DFT results

Compound  Space group  System  Method  Remark  Result
beta-ZnC₂O₄  -  point defect N_O, 4e site (0.2, 0.2, 0.82)  r2SCAN with HSE06 band edges  further charges may be stable  zero phonon line (electron capture at charge 0) 3.34 eV; relaxation energy (electron capture at charge 0) 1.11 eV; mean phonon energy (electron capture at charge 0) 75 meV; lower bound on the Huang Rhys factor (electron capture at charge 0) 14.8; classical barrier to nonradiative capture (electron capture at charge 0) 1.11 eV; emission peak if radiative (electron capture at charge 0) 2.23 eV
Ca₂PdO₄  Pbam  point defect V_O, 4g (0.21, 0.05, 0)  r2SCAN with HSE06 band edges  further charges may be stable  zero phonon line (hole capture at charge -1) 1.65 eV; relaxation energy (hole capture at charge -1) 0.55 eV; classical barrier to nonradiative capture (hole capture at charge -1) 0.55 eV; emission peak if radiative (hole capture at charge -1) 1.10 eV
BPS₄  I222  point defect Ge_B  r2SCAN+rVV10 with HSE06 band edges  -  zero phonon line (hole capture at charge 0) 1.67 eV; relaxation energy (hole capture at charge 0) 0.43 eV; mean phonon energy (hole capture at charge 0) 41 meV; lower bound on the Huang Rhys factor (hole capture at charge 0) 10.4; classical barrier to nonradiative capture (hole capture at charge 0) 0.91 eV; emission peak if radiative (hole capture at charge 0) 1.25 eV
KTaP₂O₆(P₂O₇)  P2₁2₁2₁  point defect Cl_O, 4a (0.1, 0.4, 0.92)  r2SCAN with HSE06 band edges  further charges may be stable  zero phonon line (hole capture at charge 0) 3.90 eV; relaxation energy (hole capture at charge 0) 0.96 eV; mean phonon energy (hole capture at charge 0) 111 meV; lower bound on the Huang Rhys factor (hole capture at charge 0) 8.6; classical barrier to nonradiative capture (hole capture at charge 0) 2.24 eV; emission peak if radiative (hole capture at charge 0) 2.94 eV
Cu₂CdSiSe₄  Pmn2₁  point defect Cr_Cu  r2SCAN with HSE06 band edges  -  zero phonon line (hole capture at charge 0) 0.81 eV; relaxation energy (hole capture at charge 0) 0.11 eV; emission peak if radiative (hole capture at charge 0) 0.70 eV; emission width at 300 K (hole capture at charge 0) 0.18 eV
Zn₄Se₃S  R3m  point defect Sᵢ  r2SCAN with HSE06 band edges  -  zero phonon line (electron capture at charge +1) 2.17 eV; relaxation energy (electron capture at charge +1) 0.27 eV; mean phonon energy (electron capture at charge +1) 30 meV; lower bound on the Huang Rhys factor (electron capture at charge +1) 9.0; classical barrier to nonradiative capture (electron capture at charge +1) 3.41 eV; emission peak if radiative (electron capture at charge +1) 1.91 eV
4H-SnS₂  -  point defect Ga_Sn  r2SCAN+rVV10 with HSE06 band edges  -  zero phonon line (electron capture at charge 0) 1.40 eV; relaxation energy (electron capture at charge 0) 0.56 eV; mean phonon energy (electron capture at charge 0) 25 meV; lower bound on the Huang Rhys factor (electron capture at charge 0) 22.2; classical barrier to nonradiative capture (electron capture at charge 0) 0.31 eV; emission peak if radiative (electron capture at charge 0) 0.84 eV
Cs₃B₆H₁₂Se₄Br  P6₃mc  point defect N_Se, Wyckoff 6c, x = 0.23, y = 0.77, z = 0.6  r2SCAN with HSE06 band edges  -  zero phonon line (electron capture at charge 0) 3.29 eV; relaxation energy (electron capture at charge 0) 0.65 eV; mean phonon energy (electron capture at charge 0) 83 meV; emission peak if radiative (electron capture at charge 0) 2.64 eV; emission width at 300 K (electron capture at charge 0) 0.57 eV
Ca₄GeP₄  P4₂/nmc  point defect C_P  r2SCAN with HSE06 band edges  further charges may be stable  zero phonon line (hole capture at charge -1) 0.64 eV; relaxation energy (hole capture at charge -1) 0.34 eV; mean phonon energy (hole capture at charge -1) 15 meV; lower bound on the Huang Rhys factor (hole capture at charge -1) 23.1; classical barrier to nonradiative capture (hole capture at charge -1) 0.07 eV
Ag₂GeS₃  Cmc2₁  point defect Sb_Ge  r2SCAN with HSE06 band edges  -  zero phonon line (hole capture at charge -1) 1.00 eV
orthorhombic SiP  Cmc21  S on P's site, site 4a at 0 0.0 0.64  r2SCAN+rVV10 with HSE06 band edges  -  zero phonon line (hole capture at charge -1) 1.37 eV; relaxation energy (hole capture at charge -1) 0.82 eV; mean phonon energy (hole capture at charge -1) 18 meV; lower bound on the Huang Rhys factor (hole capture at charge -1) 45.2; classical barrier to nonradiative capture (hole capture at charge -1) 0.09 eV; emission peak if radiative (hole capture at charge -1) 0.55 eV
4H-SiC  -  point defect Wᵢ  DD-RSH-CAM  -  zero phonon line (electron capture at charge +2) 2.05 eV; relaxation energy (electron capture at charge +2) 0.49 eV; mean phonon energy (electron capture at charge +2) 72 meV; lower bound on the Huang Rhys factor (electron capture at charge +2) 6.8; classical barrier to nonradiative capture (electron capture at charge +2) 1.26 eV; emission peak if radiative (electron capture at charge +2) 1.56 eV
Ca2GeO4  Pnma  interstitial Ca  r2SCAN with HSE06 band edges  further charges may be stable  zero phonon line (hole capture at charge 0) 3.91 eV; relaxation energy (hole capture at charge 0) 2.33 eV; emission peak if radiative (hole capture at charge 0) 1.57 eV; emission width at 300 K (hole capture at charge 0) 0.88 eV
La₂MgZnTe₅  Cmc2₁  point defect V_Zn  r2SCAN+rVV10 with HSE06 band edges  further charges may be stable  zero phonon line (electron capture at charge 0) 0.70 eV; relaxation energy (electron capture at charge 0) 0.56 eV; mean phonon energy (electron capture at charge 0) 12 meV; lower bound on the Huang Rhys factor (electron capture at charge 0) 46.6; classical barrier to nonradiative capture (electron capture at charge 0) 0.01 eV
ferroelectric LiNbO3  R3c  Ta on Li's site  r2SCAN with HSE06 band edges  further charges may be stable  zero phonon line (hole capture at charge +3) 4.10 eV; relaxation energy (hole capture at charge +3) 0.63 eV; mean phonon energy (hole capture at charge +3) 77 meV; lower bound on the Huang Rhys factor (hole capture at charge +3) 8.1; classical barrier to nonradiative capture (hole capture at charge +3) 4.79 eV; emission peak if radiative (hole capture at charge +3) 3.47 eV
AgVO3·H2O  Pnma  Ag vacancy  r2SCAN+rVV10 with HSE06 band edges  further charges may be stable  zero phonon line (electron capture at charge 0) 2.34 eV; relaxation energy (electron capture at charge 0) 0.57 eV; mean phonon energy (electron capture at charge 0) 107 meV; classical barrier to nonradiative capture (electron capture at charge 0) 1.36 eV; emission peak if radiative (electron capture at charge 0) 1.77 eV; emission width at 300 K (electron capture at charge 0) 0.59 eV